Simulation summary

hybrid DFT (HSE06) predicts that Li2BeF4 (R-3) has a calculated minimum vertical gap between the valence and conduction bands of 10.10 eV.
hybrid DFT (HSE06) predicts that Br6 Ca1 Cs2 Hg1 (Fm-3m, No. 225) has a calculated minimum vertical gap between the valence and conduction bands of 3.06 eV.
hybrid DFT (HSE06) gives gamma-tristrontium tungstate a calculated minimum vertical gap between the valence and conduction bands of 4.60 eV.
hybrid DFT (HSE06) gives Be1 Co1 H6 Na1 (P3m1, No. 156) a calculated minimum vertical gap between the valence and conduction bands of 4.30 eV.
DFT (r2SCAN) gives tantalum oxide phosphate (Imm2, No. 44) a calculated minimum vertical gap between the valence and conduction bands of 4.21 eV.
hybrid DFT (HSE06) predicts that dolomite-type barium titanium borate has a calculated minimum vertical gap between the valence and conduction bands of 4.37 eV and a volumetric mass density of 4.16 g/cm3.
r2SCAN+U predicts that Ca1 F6 Fe1 Na1 (P-31c, No. 163) has a calculated minimum vertical gap between the valence and conduction bands of 4.14 eV.
DFT (r2SCAN) predicts that Na2PdCl5 (P-1) (no spin) has a calculated minimum vertical gap between the valence and conduction bands of 1.17 eV.